Computed values

Calculations on orthorhombic In4RhCa in Pmma with HSE06 + SOC yield an intrinsic a-axis conductivity per unit relaxation time (σa/τ) at T = 300 K of 190 ×10¹⁸ per Ω m s, an intrinsic a-axis conductivity per unit relaxation time (σa/τ) at T = 600 K of 190 ×10¹⁸ per Ω m s, an intrinsic a-axis conductivity per unit relaxation time (σa/τ) at T = 900 K of 200 ×10¹⁸ per Ω m s, an undoped conductivity σ along lattice vector b divided by scattering time τ at 300 K of 470 ×10¹⁸ per Ω m s, an undoped conductivity σ along lattice vector b divided by scattering time τ at 600 K of 460 ×10¹⁸ per Ω m s and an undoped conductivity σ along lattice vector b divided by scattering time τ at 900 K of 460 ×10¹⁸ per Ω m s.